Simulation summary

monoclinic Fe3Cl8 (C2/m, monoclinic) by HSE06 → computed min. direct gap 2.63 eV
Nb2NiSe2S4 (C2/m), at 300 K by r2SCAN+rVV10 → 50% thermal conductivity accumulation frequency at 100 nm grain size 72 cm^-1, 90% thermal conductivity accumulation frequency at 100 nm grain size 171 cm^-1
HfZrO4 (Cmmm, orthorhombic) by r2SCAN → hole Fröhlich parameter αh 3.43, hole-polaron binding energy Eb 298 meV, h⁺ polaron eff. mass 4.2 m0, average LO phonon energy 83 meV
cubic Mg3V2Al18 (Fd-3m, cubic), (100) surface plane, top layer Mg (out of MgAl4), then 4 Al by r2SCAN → WF 4.16 eV
ReTeS (F-43m) by r2SCAN → bulk modulus B0 80 GPa
orthorhombic Ca3Pt2Ge3 (Cmcm, orthorhombic) by r2SCAN → reflectance at 450 nm 44 %, reflectance at 550 nm 43 %, reflectance at 633 nm 42 %, reflectance at 650 nm 41 %
tetragonal Sr2Ir2AlSi (P4mm, tetragonal) by PBEsol → lowest q = 0 optical phonon frequency ν_opt (minus sign if imaginary) 105.6 cm^-1
orthorhombic LiNdP4N8 (Pnma, orthorhombic) by r2SCAN → P a-axis RMS displacement at 298 K 0.053 Å, √⟨u_b²⟩ of P at 298 K 0.051 Å, u_rms of P along c at 298 K 0.051 Å, N a-axis RMS displacement at 298 K 0.071 Å, √⟨u_b²⟩ of N at 298 K 0.067 Å, u_rms of N along c at 298 K 0.068 Å
La0.5Y0.5InO3/LaScO3 heterojunction on K0.5Ag0.5NbO3(001) by a dielectric-dependent hybrid+SOC → valence band offset (La0.5Y0.5InO3 relative to LaScO3) 0.186 eV, computed bandgap of La0.5Y0.5InO3 4.883 eV, computed bandgap of LaScO3 6.209 eV
Be(0001) coating on YOF(0001) by r2SCAN+rVV10 (remark: this method failed a lab check: a work of adhesion's change between two substrates) → reversible work per unit area to separate the interface into two free surfaces 0.35 J/m^2, work of adhesion (capped at twice the metal surface energy) 0.35 J/m^2, contact angle 145 degrees
brandtite (Ca2Mn(AsO4)2·2H2O) by r2SCAN+U → E_above_hull 0.0 meV/atom, crystallographic density Dx 3.62 g/cm^3 [lab value: density = 3.67 g/cm³ (brandtite)]
rhombohedral PtFe2Ni (R-3m, rhombohedral) by PBEsol → N(E) within ~0.2 eV of EF 0.886 states/eV per atom, mean Fermi velocity ⟨vF⟩ 3.498 10⁵ m/s, spin polarisation near the Fermi level -59.59 %, Voigt–Reuss–Hill shear modulus 97.57 GPa, Young's modulus (Voigt–Reuss–Hill average) 255.4 GPa, elastic modulus C11 391.0 GPa
CsRbV2O6 (C2/c) by r2SCAN shifted to the HSE06 gap → direct absorption onset at α = 1 μm⁻¹ 4.59 eV, computed absorption onset relative to the band gap 0.09 eV, direct absorption onset at α = 10 μm⁻¹ 5.11 eV, absorption coefficient at 589 nm from direct transitions 0.00 per μm, ideal solar cell efficiency η (thickness L = 0.5 μm, direct absorption) 0.0 %
triclinic C21H16O2S (P1, triclinic) by r2SCAN+rVV10 → electron effective mass m* 14.00 m0
Sr3RhCmO6 (R-3c) by HSE06 → computed band gap Eg 3.72 eV
orthorhombic TbWB4 (Pbam, orthorhombic) by r2SCAN shifted to the HSE06 gap (remark: 4f levels left out) → computed absorption onset relative to the band gap 0.18 eV, direct absorption onset at α = 10 μm⁻¹ 0.94 eV, absorption coefficient at 589 nm from direct transitions 54 per μm, ideal solar cell efficiency η (thickness L = 0.5 μm, direct absorption) 7.8 %
cubic RhPdPtSn (F-43m, cubic) by r2SCAN → atomic volume 15.9 Å3/atom
Ru2CuAl3 (Cmmm), at 2.5 GPa by HSE06 → lowest q = 0 optical phonon frequency ν_opt (minus sign if imaginary) 151.8 cm^-1
hexagonal YRuB (P-6m2, hexagonal) by r2SCAN → unscreened intraband plasma energy 3.84 eV, unscreened plasma energy (minimum over polarisation directions) 3.41 eV, energy of the lowest-lying plasmon 10.47 eV, solar absorptance αs (opaque) 42 %, VLT (10 nm film) 22 %, width of the hyperbolic region 0.00 eV
cubic CaY3CO3 (Pm-3m, cubic) by r2SCAN, for the best-conducting or the mean polarisation → energy of the lowest-lying plasmon mode for the most conducting or the mean polarization 1.61 eV
Mn4IrGa (P21/m) by r2SCAN → formation energy from the elements -0.31 eV/atom
Sr2AgZn3Si4 (P-4m2) by r2SCAN → free-carrier plasma frequency 4.60 eV, Fermi-surface rms average of vF 7.10 ×10⁵ m/s, product of resistivity and mean free path 18.8 ×10⁻¹⁶ Ω m², ωp,min 2.20 eV, maximum plasma energy ħω_p 5.42 eV, electrical resistivity times electron mean free path (ρ·λ) for transport along the best axis 13.9 ×10⁻¹⁶ Ω m²
Y0.5Sc1.5O3 (Ia-3, cubic), random mixed crystal by r2SCAN → formation energy from the elements -3.84 eV/atom
double perovskite MgLa2GeO6 by r2SCAN → lowest q = 0 optical phonon frequency ν_opt (minus sign if imaginary) 42.41 cm^-1
monoclinic K3Na(SeO4)2 (C2/c, monoclinic) by r2SCAN → energy separation between the two highest valence bands 0.00 eV
orthorhombic Ca2IrB10 (Pbam, orthorhombic) by r2SCAN → C44 84.6 GPa, C55 85.4 GPa, C66 190 GPa
tetragonal Ba2P2O5 (P4/mmm, tetragonal) by r2SCAN → atomic volume 13.8 Å3/atom
orthorhombic TiFe6Si5 (Immm, orthorhombic) by r2SCAN → avg. Bader vol. (Ti) 8.1 Å3, avg. Bader vol. (Fe) 11.1 Å3, avg. Bader vol. (Si) 10.3 Å3
cubic Mo3SnN (Pm-3m, cubic) by r2SCAN → n(Mo 4d) per atom summed over filled states 5.1, barycentre of the filled part of the Mo 4d band referenced to the Fermi energy -2.93 eV, n(Sn 5s) per atom summed over filled states 1.2, barycentre of the filled part of the Sn 5s band referenced to the Fermi energy -9.17 eV, n(Sn 5p) per atom summed over filled states 2.7, barycentre of the filled part of the Sn 5p band referenced to the Fermi energy -4.17 eV
beta-Sn, uniaxial [001] strain of +0.5% by SCAN → N(E) within ~0.2 eV of EF 0.452 states/eV per atom, mean Fermi velocity ⟨vF⟩ 13.26 10⁵ m/s, strain energy per atom 0.175 meV/atom, σ_uniaxial (tensile > 0) 0.360 GPa
tetragonal Sc2Cu2In (P4/mbm, tetragonal) by r2SCAN → position of the reflectivity dip 580 nm, reflectance at the dip 47 %
trigonal YHfSbO6 (P-31c, trigonal), calculated at 300 K by r2SCAN → lattice thermal conductivity (kL) 8.6 W/mK, isotopically pure lattice thermal conductivity 8.6 W/mK, phonon thermal conductivity κph in grains of size 100 nm 5.0 W/mK, thermal diffusivity of the lattice 3.6 mm²/s, constant-volume volumetric heat capacity ρc_v 2.38 MJ/(m³ K), heat-capacity-weighted anharmonic phonon linewidth as a percentage of frequency 1.2